Task: estimate the r²SCAN result for GeNi₅P₂ [Immm].
Answer: average Bader volume of Ni 10.6 Å^3, average Bader volume of Ge 14.8 Å^3 and average Bader volume of P 13.4 Å^3